{"compound": "monoclinic Sc5InN6", "space_group": "C2/m", "system": "-1.6% biaxial strain in the (001) plane", "method": "GGA-PBE", "hole effective mass mh* harmonically averaged over directions [m_e]": 0.518, "total energy per atom referenced to zero strain [meV per atom]": 8.056, "average in-plane stress (tensile positive) [GPa]": -6.899}
{"compound": "L12 Pt3In", "space_group": "Pm-3m", "system": "-1.5% biaxial strain in the (001) plane", "method": "GGA-PBE", "density of states N(E) averaged over approximately EF ± 0.2 eV [states/eV per atom]": 0.722, "average Fermi velocity [10⁵ m/s]": 3.996}
{"compound": "monoclinic zinc aluminum selenide (ZnAl2Se4)", "space_group": "Pm", "method": "r²SCAN", "net magnetic moment μ [μB per atom]": 0.0}
{"compound": "hexagonal boron nitride (BN)", "space_group": "P-6m2", "system": "two-dimensional crystal, 1 layer", "method": "DFT-LDA", "cleavage energy Ecl [J/m^2]": 0.2}